DFT-r2SCAN predicts that TiMnGa (space group P63/mmc) has a nearest neighbours (Mn–Ga) of 2.52 Å and a nearest neighbours (Ti–Ti) of 2.74 Å.